Hf4AlAs (I422, tetragonal)
functional: r2SCAN
shortest Al–As bond length: 2.62 Å
shortest Hf–Al bond length: 2.84 Å